formula & space group & theory & inverse absorption coefficient α⁻¹ at 30.4 nm from time-dependent density functional theory [nm] & inverse absorption coefficient α⁻¹ at 58.4 nm from time-dependent density functional theory [nm] & reflectivity at 30.4 nm (TDDFT) [%] & reflectivity at 58.4 nm (TDDFT) [%] & ratio of the absorption depth at 30.4 nm to that at 58.4 nm \\
\hline
BaMgS4 & P4/nbm & DFT-LDA & 139.6 & 10.1 & 0.38 & 11.6 & 13.9 \\
CsPS4 & C2/m & DFT-LDA & 213.9 & 13.8 & 0.26 & 9.7 & 15.5 \\